{"formula": "calcium bismuth tantalate", "sg": "Cmc2_1, No. 36", "xc": "DFT (r2SCAN)", "mean onsite force constant of the calcium atoms [N/m]": 126, "mean onsite force constant of the bismuth atoms [N/m]": 189, "mean onsite force constant of the tantalum atoms [N/m]": 510, "mean onsite force constant of the oxygen atoms [N/m]": 198}
{"formula": "Ba4Sb6O19", "sg": "I23", "xc": "DFT (r2SCAN)", "Ba root mean square displacement (1D RMSD) at 298 K [angstrom]": 0.085, "Sb root mean square displacement (1D RMSD) at 298 K [angstrom]": 0.057, "O root mean square displacement (1D RMSD) at 298 K [angstrom]": 0.081}
{"formula": "Al10La2Pd", "sg": "I4/mmm, No. 139", "xc": "DFT (r2SCAN)", "K_0 [GPa]": 81}
{"formula": "O5RaV2", "sg": "Pmmn, No. 59", "xc": "r2SCAN+U shifted to the HSE06 gap", "n_∞": 1.98, "electronic dielectric constant": 3.93, "refractive index at 589 nm": 2.04, "zero-frequency electronic birefringence Δn(0)": 0.130, "optical birefringence at 589 nm": 0.121, "constringence": 23}
{"formula": "ZrSnSeS3", "sg": "Pmn21", "xc": "r2SCAN+rVV10", "Zr root mean square displacement (1D RMSD) at 0 K [angstrom]": 0.047, "Sn root mean square displacement (1D RMSD) at 0 K [angstrom]": 0.044, "Se root mean square displacement (1D RMSD) at 0 K [angstrom]": 0.044, "S root mean square displacement (1D RMSD) at 0 K [angstrom]": 0.053}
{"formula": "Zr3GeC", "sg": "Cmcm", "xc": "DFT (r2SCAN)", "crystallographic density D_x [g/cm³]": 6.79, "E_hull (compound itself excluded from the hull) [meV/atom]": 0, "E_coh per atom [eV/atom]": 6.62, "density of states at the Fermi level [per eV per atom]": 0.49}
{"formula": "Ir5La2P3", "sg": "Ibam, No. 72", "xc": "DFT (r2SCAN)", "lightness (L*)": 75, "CIELAB a*": -1, "CIELAB b* (+ yellow, − blue)": 8, "CIE 1976 a,b chroma": 8}
{"formula": "Ti4In2C", "sg": "I41/amd", "case": "(001) surface, 19.1 Å film", "xc": "DFT (PBEsol)", "near-Fermi-level density of states (DOS, window half-width ≈ 0.2 eV) [states/eV per atom]": 0.958}
{"formula": "AsS3Te", "sg": "P2_1/c, No. 14", "xc": "r2SCAN shifted to the HSE06 gap with spin–orbit coupling", "calculated onset–gap separation (E_onset − E_gap) [eV]": 0.00, "E_onset (direct absorption, α = 10/μm) [eV]": 0.93, "α_dir(589 nm) [per μm]": 16, "ideal solar conversion efficiency of a 0.5 micron thick PV cell without phonon-assisted absorption [%]": 11.3}
{"formula": "ZnMnCr4Te8", "sg": "F-43m", "xc": "r2SCAN+rVV10", "manganese site moment [μ_B]": 4.24, "chromium site moment [μ_B]": 3.20}
{"formula": "Lu4O12Zr3", "sg": "P-1, No. 2", "xc": "DFT (r2SCAN)", "hull distance [meV/atom]": 0.0, "E_coh per atom [eV/atom]": 7.43, "crystallographic density D_x [g/cm³]": 8.00}
{"formula": "amorphous La71Ba20Hf9 oxide", "xc": "DFT (r2SCAN)", "remark": "a learned potential made the glass", "ε(0)": 25.0}
{"formula": "AgAl6Cu", "sg": "P4/mmm, No. 123", "xc": "DFT (PBEsol)", "K_0 [GPa]": 96}
{"formula": "As3SeTe4Y8", "sg": "R-3m, No. 166", "xc": "r2SCAN+rVV10", "wavelength of the dip in reflectivity [nm]": 650, "minimum reflectance of the dip [%]": 19}
{"formula": "KPt2Sn", "sg": "Pmmn", "xc": "DFT (r2SCAN)", "crystallographic density D_x [g/cm³]": 8.58, "E_hull (compound itself excluded from the hull) [meV/atom]": 56, "E_coh per atom [eV/atom]": 4.27, "density of states at the Fermi level [per eV per atom]": 0.33}
{"formula": "C15H14N2O5W", "sg": "P2_1, No. 4", "xc": "r2SCAN+rVV10", "cell volume per atom [Å³/atom]": 10.6}
{"formula": "SrRhNiSb2", "sg": "P4/nmm", "xc": "DFT (PBEsol)", "E_form [eV/atom]": -0.65}
{"formula": "AgAu3Pb", "sg": "C2/c", "xc": "DFT (PBEsol)", "remark": "without LO-TO splitting", "maximum zone-center phonon frequency (no LO-TO splitting) [cm^-1]": 132}
{"formula": "Zr2TaAu", "sg": "Pmmm", "xc": "DFT (r2SCAN)", "DOS at E_F [per eV per atom]": 0.82}
{"formula": "B2La3Rh7", "sg": "I4/mmm, No. 139", "xc": "DFT (r2SCAN)", "EFG tensor eigenvalue V_zz for B [×10²¹ V/m²]": -0.17, "EFG asymmetry (B)": 0.00, "size of the B NMR quadrupolar coupling C_Q [MHz]": 0.172, "maximum boron nuclear quadrupole resonance (NQR) frequency [MHz]": 0.086}
{"formula": "P3221 SiO2(01-11) on Pnnm FeSe2(010), fit 2", "xc": "r2SCAN+rVV10", "d_min (film–substrate) [angstrom]": 2.02}
{"formula": "(100) lithium yttrium tungstate surface", "sg": "P2/c, No. 13", "case": "a half layer of Li termination above O", "xc": "DFT (r2SCAN)", "surface energy per unit area [J m-2]": 0.47}
{"formula": "B8 aluminum arsenide", "case": "for T = 300 K", "xc": "DFT (r2SCAN)", "phonon frequency below which 50% of the heat is carried [cm^-1]": 96, "phonon frequency below which 90% of the heat is carried [cm^-1]": 219}
{"formula": "InGe3N3", "sg": "C2/c", "xc": "DFT (r2SCAN)", "net spin moment [μ_B/atom]": 0.00}
{"formula": "BBe2HO4", "sg": "Pbca, No. 61", "xc": "DFT (r2SCAN)", "electron polaron coupling constant α": 1.40, "electron polaron binding energy [meV]": 187, "electron polaron effective mass [m_e]": 0.73, "Fröhlich electron-phonon coupling parameter for holes": 3.73, "average LO phonon energy [meV]": 131}
{"formula": "Mg4O7Zn3", "sg": "R3m, No. 160", "case": "biaxially strained by -4.5% in the (11-20) plane", "xc": "DFT (r2SCAN)", "cell volume per atom [Å³/atom]": 8.9}
{"formula": "ScFe3Rh4", "sg": "P4/mmm", "xc": "DFT (r2SCAN)", "ρλ along the worst axis [×10⁻¹⁶ Ω m²]": 15.6, "transport spin polarization [%]": 29}
{"formula": "AuKRbSb", "sg": "P2_1/m, No. 11", "xc": "DFT (PBEsol)", "G_H [GPa]": 8.27, "Young's modulus E in the Hill approximation [GPa]": 21.53, "Poisson's ratio from the Hill-averaged bulk and shear moduli": 0.301, "longitudinal wave velocity of the polycrystalline aggregate [km/s]": 2.336, "shear sound speed (polycrystalline) [km/s]": 1.245}
{"formula": "Pb4SnS5", "sg": "I4/m", "case": "(100) surface, 18.6 Å film", "xc": "r2SCAN+rVV10", "remark": "doubtful: the cells may differ in a second way, such as a distortion that only some of them made, so their differences needn't come from the stated change", "surface ionisation energy [eV]": 4.60}
{"formula": "ordered AgAlTe0.5Se1.5", "sg": "C2, No. 5", "case": "holes in the valence band", "xc": "HSE06 with spin–orbit coupling", "absolute Seebeck coefficient S(T = 900 K) at doping level N = 1e+18 cm⁻³ [μV K⁻¹]": 732, "absolute Seebeck coefficient S(T = 900 K) at doping level N = 1e+19 cm⁻³ [μV K⁻¹]": 534, "absolute Seebeck coefficient S(T = 900 K) at doping level N = 1e+20 cm⁻³ [μV K⁻¹]": 340, "absolute Seebeck coefficient S(T = 900 K) at doping level N = 1e+21 cm⁻³ [μV K⁻¹]": 162}
{"formula": "Se2Sn3Te", "sg": "P-3m1, No. 164", "case": "initial symmetry P3m1", "xc": "r2SCAN+rVV10", "cell volume per atom [Å³/atom]": 28.4}
{"formula": "3R-tungsten diselenide", "sg": "R3m, No. 160", "case": "Ta_W", "xc": "hybrid DFT (HSE06)", "E(0/-1) - E_VBM [eV]": 0.09, "E_CBM - E(0/-1) [eV]": 1.45}